DFT results

Task: estimate the r2SCAN+D3(BJ)-ATM result for GaAlTe2Se [Cc].
Answer: unit cell volume (Z = 4) 595.9 Å³

Q: What does vdW-DF-cx give for In5GaSb5As [P3m1]?
A: The volume of the conventional unit cell is 400.2 Å³ and the number of formula units Z is 1.

Q: What does DFT (r2SCAN) give for BaNb3O6 [P6_3/mcm]?
A: The unit-cell volume is 300.8 Å³, the number of atoms in the cell is 20 and the volume per atom is 15.04 Å³.

Q: What does DFT (r2SCAN) give for Si9O2N6 [P21]?
A: The conventional cell volume (Z = 2) is 470.9 Å³.

Q: What does PET-OMAD-S (machine-learned potential) give for Ti6In6PN2 [C2/m]?
A: The unit cell volume (30 atoms) is 515.4 Å³ and the volume per atom is 17.18 Å³.

Q: What does DFT (LDA) give for RuNiAl2 [Cmmm]?
A: The conventional cell volume is 195.8 Å³ and the number of formula units Z is 4.

Task: estimate the DFT (r2SCAN) result for RbB4N4 [P-6m2].
Answer: unit-cell volume (Z = 1) 179.4 Å³

Q: What does DFT (LDA) give for manganese aluminum [P4/mmm]?
A: The conventional cell volume is 23.91 Å³ and the number of formula units Z is 1.

Q: What does hybrid DFT (HSE06) give for CuNiGaAl [P4mm]?
A: The unit-cell volume (Z = 1) is 50.26 Å³.

Q: What does DFT (PBEsol) give for monoclinic Ba2BiSbO6?
A: The volume of the unit cell is 311.0 Å³ and the number of formula units Z is 2.

Q: What does r2SCAN+U give for La2CrO5 [Pnma]?
A: The conventional cell volume is 483.8 Å³ and the number of formula units Z is 4.

Q: What does DFT (r2SCAN) give for AsPSe3 [R3]?
A: The volume of the conventional unit cell (hexagonal axes) is 1517 Å³, the number of atoms in the cell is 60 and the volume per atom is 25.29 Å³.